[r2SCAN+rVV10] P42/n Zr3Si(100) on I4mm BaSrTi2O6(110) [perovskite (100)]: smallest cross-interface atomic separation = 2.15 angstrom, interface dipole potential step ΔV = -0.52 eV
[r2SCAN+rVV10] Pn-3m SiC2N4(111) on P-3m1 SrMg2N2(0001): smallest cross-interface atomic separation = 1.65 angstrom
[r2SCAN+rVV10] Ta(100) (Im-3m)/LuTaO₄(11-1) (P2/c) interface: smallest cross-interface atomic separation = 1.97 angstrom, interface dipole potential step ΔV = -0.13 eV
[r2SCAN+rVV10] HfN(100) (Fm-3m)/BaSrTi₂O₆(100) (I4mm) [perovskite (110)] interface: smallest cross-interface atomic separation = 1.98 angstrom, interface dipole potential step ΔV = -1.53 eV
[r2SCAN+rVV10] P-43m Cu3NbSe4(100) on Fd-3m Si(100): smallest cross-interface atomic separation = 2.42 angstrom
[r2SCAN+rVV10] ThNi₂(10-11) (P6/mmm)/Ga₂O₃(01-12) (R-3c) interface: smallest cross-interface atomic separation = 1.96 angstrom, interface dipole potential step ΔV = -0.60 eV
[r2SCAN+rVV10] Ag(110) (Fm-3m)/SiGe(110) (F-43m) interface: smallest cross-interface atomic separation = 2.47 angstrom, interface dipole potential step ΔV = -0.693 eV
[r2SCAN+rVV10] Pt₃Ge₂(100) (Pnma)/BaNiF₆(10-10) (R-3m) interface: smallest cross-interface atomic separation = 1.82 angstrom, interface dipole potential step ΔV = -2.10 eV
[r2SCAN+rVV10] Rh(111) (Fm-3m)/Sb₂Te₃(0001) (R-3m) interface: smallest cross-interface atomic separation = 2.49 angstrom, interface dipole potential step ΔV = 0.59 eV
[r2SCAN+rVV10] Fm-3m Pt(100) on P-3m1 Pr2O2S(01-11): smallest cross-interface atomic separation = 2.10 angstrom, interface dipole potential step ΔV = 2.09 eV
[r2SCAN+rVV10] Fe(110) (Im-3m)/AlPO₄(10-10) (P3₁21) interface: smallest cross-interface atomic separation = 2.01 angstrom
[r2SCAN+rVV10] Ta₃B₂(110) (P4/mbm)/In₄Te₃(010) (Pnnm) interface: smallest cross-interface atomic separation = 2.69 angstrom, interface dipole potential step ΔV = 0.374 eV
[r2SCAN+rVV10] Ti₅Al₂C₃(0001) (R-3m)/GaN(10-10) (P6₃mc) interface: smallest cross-interface atomic separation = 2.03 angstrom, interface dipole potential step ΔV = 0.663 eV
[r2SCAN+rVV10] Ag(111) (Fm-3m)/Ba₂ZnBi₂(010) (Ibam) interface: smallest cross-interface atomic separation = 3.01 angstrom, interface dipole potential step ΔV = 1.95 eV
[r2SCAN+rVV10] AlInAs₂(001) (P-4m2) [zincblende (100)]/CdSnP₂(100) (I-42d) interface, fit 3: min. cross-interface atomic distance = 2.34 angstrom
[r2SCAN+rVV10] Nb₃Pt(110) (Pm-3n)/CdTe(110) (F-43m) interface: smallest cross-interface atomic separation = 2.77 angstrom, interface dipole potential step ΔV = -0.37 eV
[r2SCAN+rVV10] Zr(0001) (P6₃/mmc)/SiS₂(100) (Ibam) interface: smallest cross-interface atomic separation = 2.44 angstrom, interface dipole potential step ΔV = -0.774 eV
[r2SCAN+rVV10] Si(111) (Fd-3m)/InGaO₃(0001) (P6₃/mmc) interface: smallest cross-interface atomic separation = 1.70 angstrom
[r2SCAN+rVV10] P63/mmc Ta4AlC3(0001) on P63/mmc WS2(0001): smallest cross-interface atomic separation = 2.51 angstrom, interface dipole potential step ΔV = 0.46 eV
[r2SCAN+rVV10] Cmcm ZrSi2(001) on Cmc21 Al4CO4(010): smallest cross-interface atomic separation = 1.74 angstrom, interface dipole potential step ΔV = -0.266 eV
[r2SCAN+rVV10] InGaSb₂(001) (P-4m2) [zincblende (100)]/AgInTe₂(001) (I-42d) interface, fit 4: min. cross-interface atomic distance = 2.72 angstrom
[r2SCAN+rVV10] HfTe₂(0001) (P-3m1)/GaGeTe(0001) (R-3m) interface: smallest cross-interface atomic separation = 4.07 angstrom, interface dipole potential step ΔV = 0.258 eV
[r2SCAN+rVV10] Ta₂C(10-10) (P-3m1)/MgSiN₂(100) (Pna2₁) interface: smallest cross-interface atomic separation = 1.95 angstrom, interface dipole potential step ΔV = 0.813 eV
[r2SCAN+rVV10] Sr(10-10) (P6₃/mmc)/Sr₃SiO(010) (Pnma) interface: smallest cross-interface atomic separation = 2.31 angstrom, interface dipole potential step ΔV = 0.657 eV